{"compound": "ZnMg3Se4", "space_group": "Pmn21, No. 31", "method": "DFT-r2SCAN", "ΔE_f [eV atom⁻¹]": -1.31}